Simulation summary

Zn2CdRbCsO4 in Cm, no. 8 by PBEsol → cell volume (Z = 2) 296.9 Å³
CaCl2 in P42/mnm, no. 136 by r2SCAN → cell volume (6 atoms) 171.1 Å³
Ni2GeSi in Pmc21, no. 26 by SevenNet-0 (machine-learned potential) → cell volume (8 atoms) 103.4 Å³, volume per atom 12.92 Å³
Na2ZnSnSTe3 in Cm by PET-OMat-S (machine-learned potential) → cell volume (16 atoms) 542.3 Å³
Cd13Mg4Cs2 in R3m, no. 160 by r2SCAN → cell volume (hexagonal axes, 57 atoms) 1462 Å³, volume per atom 25.65 Å³
Mo2Si in I4/mcm by LDA → cell volume 167.7 Å³, number of atoms in the cell 12
zinc-blende BeS by PBEsol → cell volume (Z = 4) 113.2 Å³
K4SeS in I41/amd, no. 141 by r2SCAN → cell volume 858.5 Å³, number of formula units Z 4